DFT results

With phonons alone in r2SCAN, at 300 K, we obtain for LaScSi₂H₂ (Amm2, No. 38) an electron mean free path λ at room temperature (r2SCAN) of 12.7 nm.